Simulation summary

Cu₃AsS₂Se₂ (C2)
functional: DFT (r2SCAN)
lattice parameter a: 12.01 angstrom
cell length b: 5.404 angstrom
cell parameter along the c axis: 5.419 angstrom
calculated density: 5.138 g/cm³
mean nearest-neighbour distance: 2.298 angstrom
conventional-cell β: 116.3 °

ZrPtSi (Pnma)
functional: DFT (r2SCAN)
formation energy from the elements: -1.24 eV atom⁻¹

Pb₂TcF₈ (C2/m)
functional: DFT (r2SCAN)
convex hull distance ΔE_hull: 0.0 meV per atom
cohesion energy: 4.27 eV atom⁻¹
calculated density: 6.12 g/cm³
ΔE_f with SOC: -2.477 eV atom⁻¹

TiV2O4 (Fd-3m), gap: HSE06, wavelength: 589, thickness: 30
functional: r2SCAN+U with independent particles and HSE06's gap
absorption coefficient at 589 nm: 0.00 per μm
photovoltaic efficiency limit for an absorber thickness of 30 nm: 11.1 %
high-frequency dielectric constant ε_∞ in the independent-particle approximation: 6.14